* Ba₇Sr₅Mo₄N₁₆ in P2₁, #4: r2SCAN volume 20.0 Å³ per atom
* Ba3Au2Zn in P4/mmm: r2SCAN volume 32.5 Å³ per atom
* Ag₆Si in P4/mmm, #123: AM05 volume 17.3 Å³ per atom
* MnPbSb₂O₈ in Cmmm, #65: r2SCAN volume 12.6 Å³ per atom
* Sc₂MoN in P4/nmm, #129: r2SCAN volume 15.4 Å³ per atom
* TlTaF₈ in Amm2, #38: r2SCAN volume 13.4 Å³ per atom
* Ba₄Zn₂Sb₃P in Cm, #8: PBEsol volume 32.8 Å³ per atom
* In₂Al₂SbAs₃ in P-4m2, #115, -0.75% axial strain in the [001] direction: vdW-DF3-opt2 volume 27.3 Å³ per atom
* Zr5Sn in P-62m: r2SCAN volume 22.9 Å³ per atom
* TlReCl4 in P-1: r2SCAN+rVV10 volume 26.7 Å³ per atom
* Si₄₀C₃₉ in I-4, #82: HSE06 volume 10.4 Å³ per atom
* Cs₂MoBr₆ in P-3m1, #164: r2SCAN volume 35.0 Å³ per atom
* SrCu₂F₆ in P-31m, #162: PBEsol volume 13.9 Å³ per atom
* Ca₅O₄(OH)₂ in P-3m1, #164: r2SCAN+rVV10 volume 12.6 Å³ per atom
* langasite-type Sr₃Fe₃TaSi₂O₁₄: r2SCAN+U volume 13.4 Å³ per atom
* CuHg2BSe2S2 in Pmn21: SevenNet-l3i5 (machine-learned potential) volume 21.8 Å³ per atom
* LaInAl in P-6m2, #187: r2SCAN volume 27.6 Å³ per atom
* Ra₂GdUO₆ in Fm-3m, #225: r2SCAN+U volume 17.5 Å³ per atom
* GaAlTe₂ in Cmc2₁, #36: r2SCAN+rVV10 volume 31.1 Å³ per atom
* Zr₂Co₃Al in R-3m, #166: r2SCAN+rVV10 volume 14.1 Å³ per atom
* RbKP₂F₈ in C2, #5: r2SCAN volume 17.2 Å³ per atom
* BaSrTi2O6 in P4mm, +0.8% biaxial strain in the (001) plane: PBEsol volume 12.3 Å³ per atom
* Ba₄LaO₅ in I4, #79: r2SCAN volume 20.3 Å³ per atom
* TiMoS2TeSe in P3m1, 2 + 2 superlattice: LDA volume 19.8 Å³ per atom